lanthanum aluminum germanide (LaAlGe) in P6/mmm by PBEsol -> volume of the unit cell 141.9 Å³, number of atoms in the cell 6
PbGe3Si in Imm2 by r²SCAN -> volume of the unit cell 509.0 Å³, number of formula units Z 4
beryllium diphosphide (BeP2) in P21/c by PBEsol -> volume of the unit cell 386.0 Å³, number of atoms in the cell 24
GeBN2Cl in P3 by r2SCAN+rVV10 -> volume of the unit cell (40 atoms) 739.2 Å³, volume per atom 18.48 Å³
Ni2VAl in Fm-3m by PBEsol -> volume of the unit cell (Z = 4) 188.3 Å³
BiNb2S4 in P-3m1 by r2SCAN+rVV10 -> volume of the unit cell (7 atoms) 139.0 Å³
Cr3Ni9Ga4 in Pm-3m by PBE -> volume of the unit cell 192.5 Å³, number of formula units Z 1
thulium monophosphide (TmP) in Fm-3m by PBE -> volume of the unit cell 173.9 Å³, number of atoms in the cell 8
V2RhNi8 in C2/m by r²SCAN -> volume of the unit cell 243.7 Å³, number of formula units Z 2
chalcopyrite zinc tin diarsenide in I-42d by r²SCAN -> volume of the unit cell 404.7 Å³, number of atoms in the cell 16
Ca6BiSiN2 in Fm-3m by AM05 -> volume of the unit cell 886.9 Å³, number of formula units Z 4
CdHgSe2 in Cm by r²SCAN -> volume of the unit cell 467.5 Å³, number of atoms in the cell 16